Simulation summary

Compound	Space group	Case	Theory	Remark	Result	measured
Ta₄CoRh₅	P1̄	-	r2SCAN meta-GGA	-	sizes of spin moments (with spin-orbit coupling, Co) 1.18 μB	-
Hf₂FeAu	P4/mmm	-	r2SCAN meta-GGA	-	nearest neighbours (Hf–Fe) 2.75 Å; nearest neighbours (Hf–Au) 2.95 Å	-
Y₂ZrGa₂	P4/mbm	-	r2SCAN meta-GGA	-	log moment slope with log volume 2.39; hydrostatic bulk modulus 77.6 GPa	-
hexagonal tungsten carbide	P6̄m2	non-spin-polarized	r2SCAN meta-GGA	-	theoretical band gap 0.00 eV	WC (P-6m2): band gap = 0 eV (a metal, no gap)
cobalt monogermanide	F4̄3m	-	r2SCAN meta-GGA	-	density 6.172 g/cm³; mean distance to the nearest neighbour 2.257 Å; lattice constant a 5.212 Å; shortest distance from Co to another atom 2.257 Å	CoGe (Ni3Sn4 type, C2/m): density = 8.24 g/cm³ (pycnometric)
rhombohedral B₁₃C₂	-	-	r2SCAN meta-GGA	-	field gradient Vzz (C) -1.16 ×10²¹ V/m²; field gradient's asymmetry (C) 0.00	-
Pb₈Se₃S₃Te₂	F222	-	mBJ	doubtful	mean electron mass 0.21 m_e	-
HfZrTa4Al2C8	P1	-	GGA-PBEsol	-	energy of formation -0.49 eV/atom	-